Compound, Space group, Method, Photon energy hν at the 1 per micron onset of direct absorption [eV], Calculated onset–gap separation (E_onset − E_gap) [eV], Photon energy hν at the 10 per micron onset of direct absorption [eV], Coefficient of direct absorption for 589 nm light [per μm], Theoretical maximum power conversion efficiency of a 0.5 μm thick solar cell from direct absorption [%]
N2H8MgF4, "P21/c, monoclinic", r²SCAN+rVV10 shifted to the HSE06 gap, 8.97, 0.34, 9.51, 0.00, 0.0
NpLi2O4, "Imma, orthorhombic", r²SCAN shifted to the HSE06 gap, 4.26, 0.80, 4.88, 0.00, 0.3
RaMn(PO4)2, C2/m, r²SCAN+U shifted to the HSE06 gap, 3.58, 0.18, 3.85, 0.00, 1.0
NaH2ICl8, C2/m, r²SCAN+rVV10 shifted to the HSE06 gap, 3.25, 0.13, 3.29, 0.00, 2.4
GaLiSiF6, "P312, trigonal", r²SCAN shifted to the HSE06 gap, 6.08, 0.21, 6.09, 0.00, 0.0
LiNbO3-type nickel(II) titanate, -, r²SCAN+U shifted to the HSE06 gap, 4.10, 0.05, 4.21, 0.00, 0.0
PaLaCa2S6, "R3, rhombohedral", r²SCAN+rVV10 shifted to the HSE06 gap, 3.43, 0.07, 3.64, 0.00, 1.5
TiNiLa2O6, "P21/c, monoclinic", r²SCAN+U shifted to the HSE06 gap, 4.63, 0.08, 4.74, 0.00, 0.0
C9H13NO10, P-1, r²SCAN+rVV10 shifted to the HSE06 gap, 4.94, 0.07, 5.58, 0.00, 0.0
4H-barium manganite, -, r²SCAN+U shifted to the HSE06 gap, 3.57, 0.19, 3.68, 0.00, 1.0
MnInCl3, C2/m, r²SCAN+U+rVV10 shifted to the HSE06 gap, 3.43, 0.01, 3.44, 0.00, 1.6
K2RbBr3, "Immm, orthorhombic", r²SCAN+rVV10 shifted to the HSE06 gap, 5.62, 0.01, 6.37, 0.00, 0.0
C8H6BrNS2, "P21, monoclinic", r²SCAN+rVV10 shifted to the HSE06 gap, 4.02, 0.27, 4.02, 0.00, 0.0
SrTlSeI, "R3m, rhombohedral", r²SCAN+rVV10 shifted to the HSE06 gap, 3.36, 0.24, 3.77, 0.00, 2.1
Li3InB2O6, "P21/c, monoclinic", r²SCAN shifted to the HSE06 gap, 6.17, 0.72, 6.77, 0.00, 0.0
ScLi2CsI6, "R-3, rhombohedral", r²SCAN+rVV10 shifted to the HSE06 gap, 3.58, 0.08, 3.70, 0.00, 0.9